Calculated properties

Calculations on Cs5SbSe4Cl2 [No. 38] with r2SCAN+rVV10 yield an E_hull of 76 meV atom⁻¹, an E_coh per atom of 3.10 eV per atom, a calculated density of 3.82 g/cm³ and an energy of formation including the spin-orbit interaction of -1.428 eV per atom.
With r²SCAN, we obtain for La6IrPd2 [No. 14] an E_hull of 30 meV atom⁻¹, an E_coh per atom of 4.92 eV per atom, a calculated density of 7.21 g/cm³ and an energy of formation including the spin-orbit interaction of -0.583 eV per atom.
Calculations on Sr5As2OSe [No. 36] with r2SCAN+rVV10 yield an E_hull of 86 meV atom⁻¹, an E_coh per atom of 4.29 eV per atom and a calculated density of 4.44 g/cm³.
Calculations on Rb2CuBr7 [I4/mmm] with r2SCAN+rVV10 yield an E_hull of 45 meV atom⁻¹, an E_coh per atom of 2.54 eV per atom and a calculated density of 4.03 g/cm³.